Calculated properties

Crystal	Space group	Functional	Result
ZrCuAl4	Cmme	GGA-PBEsol	conventional cell volume (24 atoms) 409.7 Å³; volume per atom 17.07 Å³
Mn2O3S	Pmc21, #26	GGA-PBEsol	conventional cell volume 144.9 Å³; number of atoms in the cell 12
FeO24P6Ti5	P1, #1	r2SCAN+U	conventional cell volume (Z = 1) 442.1 Å³
InAl3BN5	R3m	GGA-PBEsol	conventional cell volume (hexagonal axes, Z = 3) 314.9 Å³; volume per atom 10.50 Å³